Simulation summary

Within PBEsol+SOC, Co₃NiCu₂Sn₂ (space group Fmmm) is found to have a N(E) within ~0.4 eV of E_F of 1.047 states/eV per atom, a highest spin moment of any atom of 0.627 μB and a largest absolute orbital contribution to an atom's magnetic moment of 0.046 μB.